Computed values

DFT (r2SCAN) run on Na3TlO2 in Pnma finished: total magnetic moment per atom = 0.00 Bohr magnetons per atom
r²SCAN+U run on RbCeHg2I8 in P-1 finished: magnitude of the Ce spin magnetic moment with spin-orbit coupling = 1.02 Bohr magnetons, total ms (with SOC) = 0.99 μB per formula unit
DFT (r2SCAN) run on Pd4PtSn10 in R-3m (remark: metallic, and in good metals electrons carry most of the heat) finished: B/G ratio = 3.55, longitudinal speed of sound = 3.83 km/s, transverse acoustic velocity = 1.73 km/s, Debye velocity = 1.95 km/s, characteristic Debye temperature Θ = 205 K, minimal lattice thermal conductivity (k_min) = 0.51 W/m·K
r²SCAN+rVV10 with HSE06 band edges run on Pbcn AlTaO4(001) on Pnma GeS(100) finished: ΔEv (AlTaO4 relative to GeS) = -4.15 eV, ΔEc (AlTaO4 relative to GeS) = -0.858 eV